A vacant potassium site in KTP-type potassium germanyl phosphate (site 4a at 0.11 0.19 0) was studied in HSE06 (remark: further charges may be stable), where its acceptor level (0/−1) above Ev equals 1.04 eV and its acceptor level (0/−1) below Ec equals 4.60 eV. Within r²SCAN, Ge on Zr's site next to Sr on Zr's site in monoclinic ZrO2 [P21/c] (remark: the host may rearrange around Ge_Zr–Sr_Zr(+1); a lower state of Ge_Zr–Sr_Zr(+1) may be missing; the host may rearrange around Ge_Zr–Sr_Zr(0)) is found to have a donor level (+1/0) above Ev of -0.05 eV. The bismuth self-interstitial in triclinic bismuth tantalum oxide Bi₇Ta₃O₁₈ [P1] was studied in r2SCAN with HSE06 band edges (remark: further charges may be stable), where its transition level (+3/+1) above Ev equals 2.51 eV and its transition level (+3/+1) below Ec equals 1.15 eV. Interstitial Cr in monoclinic HfO2 [P21/c] was studied in r2SCAN with HSE06 band edges, where its double acceptor level (−1/−2) above Ev equals 5.42 eV and its double acceptor level (−1/−2) below Ec equals 0.27 eV.